{"formula": "rhombohedral CoPd3", "sg": "No. 166", "case": "pressure: 5 GPa", "xc": "PBEsol", "relative change in volume ΔV/V0 [%]": -2.255}
{"formula": "tetragonal CClN", "sg": "No. 107", "case": "pressure: 6 GPa", "xc": "HSE06+D3", "relative change in volume ΔV/V0 [%]": -30.83}